Computed values

We ran PBEsol on MnP-type PdGe and found that its unit cell volume (8 atoms) is 126.6 Å³.
We ran PBE on LiMg₅Sn₃ intermetallic [Imm2] and found that its unit cell volume (18 atoms) is 468.9 Å³.
We ran PBEsol on Cu₂Al₃ intermetallic [P3̄m1] and found that its volume of the conventional unit cell (Z = 1) is 72.71 Å³.
When Pb₂O₃ (lead oxide) [P2₁/c] is calculated with revPBE, the volume of the unit cell (Z = 4) is 337.4 Å³.
We ran PET-OMat-S (machine-learned potential) on Ta₂CoRu₃ intermetallic [R3̄m] and found that its unit cell volume (hexagonal axes) is 267.7 Å³ and its number of atoms in the cell is 18.
When BaSr₂Zn₃O₆ (barium strontium zinc oxide) [C2] is calculated with HSE06, the cell volume V is 378.6 Å³, the number of atoms in the cell is 24 and the volume per atom is 15.78 Å³.
We ran PET-OMat-S (machine-learned potential) on Pd₂Sn₃ intermetallic [P6₃/mmc] and found that its volume of the conventional unit cell is 221.9 Å³ and its number of atoms in the cell is 10.
When TlS (thallium sulfide) [R3̄m] is calculated with r2SCAN, the unit-cell volume (hexagonal axes, 12 atoms) is 303.7 Å³ and the volume per atom is 25.31 Å³.
We ran MACE-MPA-0 (machine-learned potential) on CsRb3Se6 [Cm] (remark: doubtful: it relaxed to a cell whose proportions differ from the given one's by over 8%) and found that its cell volume (20 atoms) is 748.7 Å³ and its volume per atom is 37.44 Å³.
When Fe₂VSe₄ (iron vanadium selenide) [C2/m] is calculated with r2SCAN, the volume of the conventional unit cell is 287.3 Å³ and the number of atoms in the cell is 14.
We ran r²SCAN+rVV10 on Li2LaAgP2 [P3m1] and found that its unit cell volume (6 atoms) is 108.8 Å³.
We ran PET-OMat-S (machine-learned potential) on LiAuCl₂ (lithium gold chloride) [P3m1] and found that its unit cell volume is 94.68 Å³, its number of formula units Z is 1 and its volume per atom is 23.67 Å³.
We ran PBE+D3(BJ) on Sb₂SeTe₂ [R3m] and found that its unit cell volume (hexagonal axes, 15 atoms) is 443.1 Å³.
When Hg₃Te₂S [P4̄m2] is calculated with r²SCAN+rVV10, the cell volume is 377.3 Å³, the number of formula units Z is 2 and the volume per atom is 31.44 Å³.
We ran r2SCAN on LaB₂ (lanthanum boride) [P6/mmm] and found that its cell volume (Z = 1) is 41.43 Å³ and its volume per atom is 13.81 Å³.
We ran r²SCAN+rVV10 on Ag₂GeSe₂S [Cmc2₁] and found that its volume of the conventional unit cell is 573.1 Å³ and its number of formula units Z is 4.